Calculated properties

stannite-type silver zinc tin sulfide was studied in DFT-HSE06, where its unit-cell volume equals 371.1 Å³, its number of atoms in the cell equals 16 and its volume per atom equals 23.20 Å³.

Ag4IrO4 (space group I422) was studied in DFT-r2SCAN, where its unit-cell volume equals 259.6 Å³ and its number of atoms in the cell equals 18.

Within DFT-r2SCAN, CaNiSi2 (space group Cmcm) is found to have a unit-cell volume (Z = 4) of 266.7 Å³.

Within DFT-r2SCAN, Mg2TiS4 (space group Cmmm) is found to have a unit-cell volume (Z = 2) of 271.3 Å³ and a volume per atom of 19.38 Å³.

B11 TiAg (space group P4/nmm) was studied in DFT-PBEsol, where its unit-cell volume (Z = 2) equals 66.31 Å³ and its volume per atom equals 16.58 Å³.

Within MACE-MPA-0 (machine-learned potential), MgSnP2 (space group I-42d) is found to have a unit-cell volume (Z = 4) of 402.6 Å³.

Y4GaThS4 (space group I4/m) was studied in DFT-PBEsol, where its unit-cell volume equals 435.4 Å³, its number of formula units Z equals 2 and its volume per atom equals 21.77 Å³.

Within DFT-r2SCAN, RbTl2AlF6 (space group R-3m) is found to have a unit-cell volume (hexagonal axes, Z = 3) of 548.7 Å³.

Within r²SCAN+U, CaCu3O4 (space group Pm-3n) is found to have a unit-cell volume (16 atoms) of 171.5 Å³ and a volume per atom of 10.72 Å³.

bismuth sulfochloride (BiSCl) (space group Pnma) was studied in DFT-PBE, where its unit-cell volume equals 359.5 Å³ and its number of atoms in the cell equals 12.

δ-AuSn (space group P63/mmc) was studied in DFT (LDA), where its unit-cell volume equals 88.11 Å³, its number of formula units Z equals 2 and its volume per atom equals 22.03 Å³.

GeAs2S2Te2 (space group R3m) was studied in DFT (LDA), where its unit-cell volume (hexagonal axes, 21 atoms) equals 474.7 Å³ and its volume per atom equals 22.60 Å³.

Within DFT-PBEsol, MgLu3O (space group Pm-3m) is found to have a unit-cell volume of 100.4 Å³ and a number of formula units Z of 1.

HfPt2S3Se3 (space group Cm) was studied in r²SCAN+D3(BJ), where its unit-cell volume equals 386.2 Å³ and its number of atoms in the cell equals 18.

Within DFT-r2SCAN, HZO (HfZrO4) (space group Pmn21) is found to have a unit-cell volume of 119.4 Å³, a number of atoms in the cell of 12 and a volume per atom of 9.949 Å³.

YHfZrTi (space group Cm) was studied in PET-OMat-S (machine-learned potential), where its unit-cell volume equals 376.2 Å³ and its number of formula units Z equals 4.

Within DFT-PBEsol, KRbTiF4Cl2 (space group Cm) is found to have a unit-cell volume (18 atoms) of 364.4 Å³ and a volume per atom of 20.25 Å³.

Within r²SCAN+U, Ca2HfTiO6 (space group P21/c) is found to have a unit-cell volume of 239.0 Å³, a number of atoms in the cell of 20 and a volume per atom of 11.95 Å³.

Within rVV10, TaNb2Se6H3 (space group Cm) is found to have a unit-cell volume of 418.6 Å³ and a number of atoms in the cell of 24.

Within DFT-PBEsol, HfTi3C4 (space group P4/mmm) is found to have a unit-cell volume of 84.34 Å³ and a number of formula units Z of 1.

Within DFT-PBE, Cd2SeTe (space group P3m1) is found to have a unit-cell volume of 132.3 Å³, a number of formula units Z of 1 and a volume per atom of 33.08 Å³.

Within DFT-PBEsol, Cd2SnGeP4 (space group I-4) is found to have a unit-cell volume of 377.0 Å³, a number of formula units Z of 2 and a volume per atom of 23.56 Å³.

CoVO4 (space group P2/c) was studied in r²SCAN+U, where its unit-cell volume (12 atoms) equals 108.2 Å³.

Within MS0, Cu2AgSb (space group P4/mmm) is found to have a unit-cell volume (Z = 1) of 62.09 Å³.